GGA-PBEsol run on ordered KAgCdSe₁.₅S₀.₅ in P1 (remark: doubtful: the cell and its end members may not have kept one structure) finished: energy of mixing from KAgCdSe2 and KAgCdS2 in the P2/c structure = 1.031 meV/atom